Hf2Se3 [P21/m] was studied in DFT-r2SCAN, where its elastic constant (C11) equals 85.3 GPa, its elastic constant (C12) equals 24.9 GPa, its elastic constant (C13) equals 47.0 GPa, its elastic constant (C22) equals 119 GPa, its elastic constant (C23) equals 50.0 GPa and its elastic constant (C33) equals 119 GPa.

CrGe53 [F-43m] was studied in DFT-r2SCAN, where its density equals 5.24 g/cm³, its energy above competing phases equals 34 meV/atom, its cohesive energy equals 3.84 eV/atom and its states at Fermi level equals 0.00 per eV per atom.

Tl3Nd2PmSe6 [C2/m] was studied in DFT-HSE06 (remark: 4f levels left out), where its computed least direct gap equals 2.39 eV, its computed band gap with spin-orbit coupling equals 1.62 eV and its computed least direct gap with spin-orbit coupling equals 2.21 eV.

Conduction electrons in YAuTe2 [Amm2] was studied in HSE06 + SOC, where its highest power factor over relaxation time (300 K) equals 0.076 ×10¹⁰ W/(m K² s), its highest power factor over relaxation time (600 K) equals 0.17 ×10¹⁰ W/(m K² s) and its highest power factor over relaxation time (900 K) equals 0.38 ×10¹⁰ W/(m K² s).

Ti2NiAl3 [R-3m] (constrained to the Ti2PdAl3 lattice) was studied in DFT-r2SCAN, where its mean distance to the nearest neighbour equals 2.655 Å and its mean distance from the Ni site to its 6 nearest neighbours equals 2.515 Å.

RbClO3 [R3m] was studied in DFT-r2SCAN, where its electrons per atom (filled shells, Rb 4p) equals 6.0, its band centre from the valence band top (filled shells, Rb 4p) equals -8.55 eV, its electrons per atom (filled shells, Cl 3p) equals 2.4, its band centre from the valence band top (filled shells, Cl 3p) equals -6.66 eV, its electrons per atom (filled shells, O 2p) equals 4.8 and its band centre from the valence band top (filled shells, O 2p) equals -2.65 eV.

PbCr3SnO9 [Cc] was studied in PBE+U, where its lattice constant a equals 7.898 Å, its lattice constant b equals 17.81 Å, its lattice constant c equals 6.884 Å and its β of the conventional cell equals 120.5 °.

Sc5RuAl4 [P4/mmm] was studied in DFT-r2SCAN, where its electrons per atom (filled shells, Sc 3d) equals 1.9, its band centre from the Fermi level (filled shells, Sc 3d) equals -1.87 eV, its electrons per atom (filled shells, Ru 4d) equals 7.4, its band centre from the Fermi level (filled shells, Ru 4d) equals -2.16 eV, its electrons per atom (filled shells, Al 3p) equals 2.4 and its band centre from the Fermi level (filled shells, Al 3p) equals -2.58 eV.

Na2HfO3 [C2/c] was studied in DFT-PBEsol, where its volume equals 14.7 Å³ per atom.

Within PET-OMAD-S (machine-learned potential), TiTaInC [P-6m2] is found to have a bulk modulus of 146 GPa.

Within r2SCAN+rVV10 with HSE06 band edges, the point defect Rb_i in RbYS2 [R-3m] (Δμ at the growth limit of lowest defect ΔH_f) is found to have a formation energy with Fermi level in mid gap of 1.56 eV.

The point defect Pm_Ca in CaMg2Bi2 [P-3m1] (Δμ at the growth limit of lowest defect ΔH_f) was studied in r2SCAN+rVV10 with HSE06 band edges (remark: further charges may be stable), where its formation energy with Fermi level at valence band top (charge +1) equals -0.44 eV and its formation energy with Fermi level at valence band top (charge 0) equals 0.49 eV.

Al on Si's site in alpha-quartz SiO2 [P3221] was studied in r2SCAN, against HSE06's band edges, where its defect's acceptor level, above the valence-band top equals 2.55 eV, its defect's deepest level, from the nearer band edge equals 2.55 eV, its peak of the defect's emission equals 3.81 eV and its defect's classical barrier to capture equals 2.57 eV.

Interstitial Se in BaSb2Se4 [P21/c] (in the growth that favours it most) was studied in r2SCAN+rVV10 with HSE06 band edges (remark: further charges may be stable), where its formation energy with Fermi level at valence band top (charge 0) equals 0.99 eV, its formation energy with Fermi level at valence band top (charge -1) equals 2.29 eV and its formation energy with Fermi level at valence band top (charge -2) equals 3.15 eV.

K2Na2P4O12·2H2O [P-1] was studied in DFT-HSE06, where its computed least direct gap equals 7.38 eV and its computed band gap with spin-orbit coupling equals 7.33 eV.

Within r2SCAN+rVV10, Cs2Rb3Br3F2 [I4/mmm] is found to have a nearest neighbours (Rb–F) of 2.56 Å, a nearest neighbours (Cs–F) of 2.80 Å and a nearest neighbours (Rb–Br) of 3.30 Å.

AgMnF4·4H2O [P21/m] was studied in r2SCAN+U+rVV10, where its mean Bader charge (Ag) equals 0.75 e, its mean Bader charge (Mn) equals 2.01 e, its mean Bader charge (O) equals -1.23 e, its mean Bader charge (H) equals 0.66 e and its mean Bader charge (F) equals -0.77 e.

Hf6W3Pd2Au [Cmmm] was studied in DFT-r2SCAN, where its mean distance from Au to its 8 nearest neighbours equals 2.928 Å.

Within DFT-r2SCAN, Y2MgPd4Ge3 [P-4m2] is found to have a shear modulus of 29.7 GPa, a Young's modulus of 82.0 GPa, a Poisson ratio of 0.38, a density of 7.57 g/cm³, a hydrostatic bulk modulus of 114 GPa and a universal anisotropy index of 0.59.

Within DFT-r2SCAN, PdAu6In2 [C2/m] is found to have a reflectance (450 nm) of 55 %, a reflectance (550 nm) of 63 %, a reflectance (633 nm) of 72 % and a reflectance (650 nm) of 73 %.

C13H16N4OS [P-1] was studied in r2SCAN+rVV10, where its energy above hull equals 213 meV/atom, its cohesive energy equals 4.73 eV/atom and its density equals 1.42 g/cm³.

SrPtF6 [P-31c] was studied in DFT-r2SCAN, where its shear modulus equals 5.6 GPa, its Young's modulus equals 15.3 GPa, its Poisson ratio equals 0.36, its density equals 5.25 g/cm³, its hydrostatic bulk modulus equals 17.3 GPa and its universal anisotropy index equals 23.

Within DFT-PBEsol, Zn7Ni [Fm-3m] is found to have a density of 8.179 g/cm³, a mean distance to the nearest neighbour of 2.646 Å, a lattice constant a of 7.485 Å and a mean distance from the Zn site to its 12 nearest neighbours of 2.646 Å.

MgPt5Te [P4/mmm] was studied in DFT-r2SCAN, where its absorption of a small sphere in water (400 to 700 nm) equals 13 μm²/μm³ and its absorption of a small sphere in water (700 to 1350 nm) equals 2.1 μm²/μm³.